Simulation summary

| Formula | Space group | System | Theory | Remark | N_unpaired (excluding 4f, q = +2) | N_unpaired (excluding 4f, q = +1) | N_unpaired (excluding 4f, q = 0) |
|---|---|---|---|---|---|---|---|
| Li5TaO5 | C2/m | Tm on Li's site, site 4i at 0.29 0 0.15 | r²SCAN with HSE06 band edges | further charges may be stable | 0.00 | 1 | 0.00 |